{"compound": "Cu2Ga2S3Se", "space_group": "Cm", "method": "r2SCAN+rVV10", "mean distance between the copper site and the 4 closest atoms [Å]": 2.311}